First-principles data

r²SCAN+U predicts that SrLa₂Mn₂O₇ (I4/mmm) has an electrons per atom (filled shells, O 2p) of 5.0 and a band centre from the Fermi level (filled shells, O 2p) of -4.24 eV. r²SCAN with spin–orbit coupling gives Nb₂Rh₂InSb (I-42d) (remark: The undoped crystal's own electrons and holes change the coefficient by 10 μV/K or more up to 10¹⁸ per cm³ at 600 K and up to 10¹⁹ at 900 K, and the second set's often at heavier doping and lower temperature too. Those values hang on the gap, and on giving electrons and holes the same relaxation time. HSE06 gives these bands a gap of 0.82 eV) a undoped Seebeck coefficient (a, 300 K) of -27 μV/K, a undoped Seebeck coefficient (a, 600 K) of 11 μV/K, a undoped Seebeck coefficient (a, 900 K) of 13 μV/K, a undoped Seebeck coefficient (c, 300 K) of -449 μV/K, a undoped Seebeck coefficient (c, 600 K) of -336 μV/K and a undoped Seebeck coefficient (c, 900 K) of -254 μV/K.